Calculated properties

We ran PET-OMAD-S (machine-learned potential) on zinc phosphide (Zn₃P₂) (Pn3̄m) and found that its volume of the unit cell is 177.4 Å³ and its number of atoms in the cell is 10.
When Fe1 Mn1 (Pmma) is calculated with MACE-MPA-0 (machine-learned potential), the volume of the unit cell is 41.50 Å³ and the number of formula units Z is 2.
When BiTe2 (P-3m1) is calculated with r2SCAN, the volume of the unit cell is 101.8 Å³ and the number of atoms in the cell is 3.
We ran r2SCAN on Al4 Cu1 Eu2 Ni1 (Pm) and found that its volume of the unit cell is 158.1 Å³ and its number of atoms in the cell is 8.
When As1 Ca1 O8 P1 Sr2 (R3m) is calculated with r2SCAN, the volume of the unit cell (hexagonal axes) is 509.1 Å³, the number of formula units Z is 3 and the volume per atom is 13.05 Å³.
When zinc silicate-II is calculated with rigid-ion Morse (force field), the volume of the unit cell (Z = 4) is 317.2 Å³.
When As3 Li2 (C2/m) is calculated with PBE, the volume of the unit cell (20 atoms) is 454.8 Å³.
We ran PBEsol on C40 tantalum digermanide and found that its volume of the unit cell is 142.3 Å³ and its number of atoms in the cell is 9.